{"formula": "Li3SeCl", "sg": "R3m", "xc": "r2SCAN+rVV10", "magnetization M [μ_B/atom]": 0.00}
{"formula": "GaAs, doped with 10^19.28 cm⁻³ Be, grown at 550 °C with anion share 0.7", "xc": "r2SCAN", "log₁₀ of the valence-band hole concentration in cm⁻³": 19.28, "decimal logarithm of the compensation charge density in cm⁻³": 12.49, "dopant chemical potential relative to saturation [eV]": -0.359}
{"formula": "cesium bromide CsBr3", "sg": "Pnma", "xc": "r2SCAN+rVV10", "orientation-averaged dn/dp [10⁻³ per GPa]": 71.47, "maximum acousto-optical figure of merit n⁶p²/(ρv³) for longitudinal sound waves [10⁻¹⁵ s³/kg]": 258.27, "largest Brillouin scattering figure of merit n⁷p²/ρv [10⁻⁹ m² s/kg]": 2215.7}
{"formula": "NbO2F", "sg": "Cc", "xc": "r2SCAN+rVV10", "crystal density [g/cm^3]": 4.35, "cohesive energy Ec [eV atom⁻¹]": 6.39, "observed": "NbO2F (Pm-3m): density 4 g/cm³"}